Within r2SCAN, SrYSn6 (P4/mmm) is found to have an electrons per atom (filled shells, Y 4d) of 2.2, a band centre from the Fermi level (filled shells, Y 4d) of -2.84 eV, an electrons per atom (filled shells, Sn 5s) of 1.6, a band centre from the Fermi level (filled shells, Sn 5s) of -7.06 eV, an electrons per atom (filled shells, Sn 5p) of 2.6 and a band centre from the Fermi level (filled shells, Sn 5p) of -2.96 eV.

Within Boltzmann equation in r2SCAN+rVV10, GaAlSb2 (P3m1) is found to have a ratio of the best direction's lattice thermal conductivity to the worst's at 300 K by the Boltzmann equation in r2SCAN of 1.37, a lattice thermal conductivity in its worst direction at 300 K by the Boltzmann equation in r2SCAN of 21.75 W/(m K), a mean width of the phonons, as a share of their frequency, at 300 K by the Boltzmann equation in r2SCAN of 0.36 % and a mean lattice thermal conductivity in r2SCAN with dispersion forces at 300 K of 27.2 W/(m K).

Within DD-r2SCANH+SOC, Au₂BrI (P4̄2₁m) (+1% [110] uniaxial strain) is found to have a calculated band gap of 2.73 eV.

A neutral Ni vacancy in MgNi3C (Pm-3m) (Ni-rich) was studied in r2SCAN, where its unrelaxed formation energy equals 1.25 eV.

Within r2SCAN with HSE06 band edges, Ti-site Al (Al(Ti)) in CaSc₂TiO₆ (R3) (remark: further charges may be stable) is found to have a unpaired electrons (charge +1) of 0.00, a unpaired electrons (charge 0) of 1 and a unpaired electrons (charge -1) of 0.00.

Within r2SCAN + spin-orbit coupling, C₁₆H₁₂N₂OS (P1̄) is found to have a r2SCAN gap with the coupling of 2.89 eV.

Cr5Al4Si (P4/mmm) was studied in r2SCAN, where its lowest optical phonon at the zone centre (negative if imaginary) equals 76.73 cm⁻¹.

The (112) surface of Ca16HfGe15O48 (P-1) was studied in r2SCAN, where its surface energy equals 1.34 J/m².

In experiments on V2C (phase not stated), the Debye temperature is 490 K (calorimetric, low-temperature specific heat). V2C (Pbcn) was studied in r2SCAN0, where its Debye temperature equals 771 K.

LiFeV(PO4)2F2 (P1) was studied in r2SCAN+U, where its electron effective mass equals 4.00 electron masses.

Within PBEsol, Na₃W₂O₇ (Cmc2₁) is found to have a calculated band gap of 0.00 eV.

Within r2SCAN, HfZr₁₄Ti (Amm2) is found to have a plasma frequency of 2.04 eV, a rms Fermi velocity of 1.81 ×10⁵ m/s, a resistivity times mean free path of 23.7 ×10⁻¹⁶ Ω m², a lowest plasma frequency of 1.87 eV, a highest plasma frequency of 2.18 eV and a resistivity times mean free path along best axis of 19.3 ×10⁻¹⁶ Ω m².

A two-dimensional crystal of V₃S₂ (I4/mmm) (2-layer-thick film) was studied in rVV10, where its cleavage energy equals 0.57 J/m².

Within r2SCAN, Cd2SiO4 (R-3) is found to have a density of 5.29 g/cm³, an energy above competing phases of 62 meV/atom and a cohesive energy of 4.61 eV/atom.

CrBr₂Cl (P1) was studied in rVV10, where its shear modulus (Hill average) equals 12.28 GPa, its Young's modulus (Hill average) equals 31.20 GPa, its largest spin moment on one atom equals 2.802 μB and its Poisson's ratio (Hill average) equals 0.271.

The 119Sn Mössbauer spectrum of Zr₂₀Sn₁₃ (P2/m) was studied in r2SCAN, where its mean isomer shift against CaSnO3 or SnO2 equals 1.70 mm/s.

Within r2SCAN, Sc3Zr4TaN8 (R-3m) is found to have a mean Bader charge (Sc) of 1.79 e, a mean Bader charge (Zr) of 2.01 e, a mean Bader charge (Ta) of 2.11 e and a mean Bader charge (N) of -1.94 e.

TaMnIr₂ (P4/mmm) was studied in r2SCAN+DMFT at 600 K with a fixed double counting, where its magnetic ions' share of the states at the poorer edge of the gap by DMFT, taken as 0 if there is no gap or a wide band sets it equals 0.00 %.

Within r2SCAN shifted to the HSE06 gap, CsTlV₂O₆ (C2/c) is found to have a refractive index at long wavelengths of 1.95, an electronic permittivity of 3.82, a refractive index at 589 nm of 2.02, a birefringence at long wavelengths of 0.152, a birefringence at 589 nm of 0.166 and a Abbe number of 21.

La₂Rh₆B (Fm3̄m) was studied in PBEsol+DMFT at 600 K with a fixed double counting, where its magnetic ions' share of the states at the poorer edge of the gap by DMFT, taken as 0 if there is no gap or a wide band sets it equals 0.00 %.

Within r2SCAN, Cs₂W₃O₉(TeO₃) (P6₃) is found to have a bulk modulus of 57 GPa.

Within r2SCAN, MgHg4Se5 (R3m) is found to have a density of 7.023 g/cm³, a mean distance to the nearest neighbour of 2.647 Å, a lattice constant a of 4.346 Å, a lattice constant c of 52.97 Å and a mean distance from the Hg site to its 4 nearest neighbours of 2.672 Å.

Within r2SCAN+rVV10, trigonal HfSe₂ (0001) with a cubic Rb₂Se (111) overlayer is found to have a work of separation of 0.27 J/m², a shortest distance across of 3.33 Å and an interface dipole of -2.08 eV.

SrRh₂InSn (P4/nmm) was studied in r2SCAN, where its width of hyperbolic range equals 0.00 eV and its mean interband ε2 from 800 to 2500 nm equals 40.